First-principles data

Within DFT-HSE06, LiHg₂IO₆ [R3̄, no. 148] is found to have a calculated bandgap of 2.18 eV.
Within PET-MAD-S 1.6 (machine-learned potential), PbCdSe₂ [P4/nmm, no. 129] is found to have a softest optical mode frequency at q = 0 (negative if unstable) of -40.59 cm^-1.